According to r2SCAN shifted to the HSE06 gap, BeYCsF<sub>6</sub> (P2<sub>1</sub>/m) has a RI (long-wavelength limit) of 1.49, an ε<sub>inf</sub> of 2.21, an index of refraction n for 589 nm light of 1.49, an optical anisotropy Δn in the long-wavelength limit of 0.012, an optical anisotropy Δn (589 nm) of 0.012 and a reciprocal dispersive power of 100.
At the r²SCAN level, TiNiSi-type CoMnSi shows an incompressibility of 168 GPa.
At the GGA-PBEsol level, Ag3PdNi (P2/m) shows a DOS within ~0.2 eV of E<sub>F</sub> of 0.582 states/eV per atom and a maximum spin magnetic moment on a single atom of 0.156 Bohr magnetons.
At the r²SCAN level, MoMnN<sub>2</sub> (P6<sub>3</sub>/mmc) shows a pressure derivative of the band gap of 4.1 meV/GPa, a calculated derivative of the band gap with respect to ln V of -1.07 eV, a d ln M/d ln V of 0.32 and a hydrostatic bulk modulus of 259 GPa.